Simulation summary

Compound	Space group	Theory	Result
Li2BaCdAs2	P3m1	r2SCAN meta-GGA	unit cell volume (6 atoms) 137.6 Å³
IrCo2Pt	I-4m2	DFT (PBEsol)	volume of the unit cell (8 atoms) 100.1 Å³
CdPbSSe	R3m	PET-OMAD-S (machine-learned potential)	unit cell volume (hexagonal axes, 12 atoms) 286.1 Å³
rock-salt PbSe	Fm-3m	DFT-LDA	unit cell volume (Z = 4) 216.3 Å³; volume per atom 27.04 Å³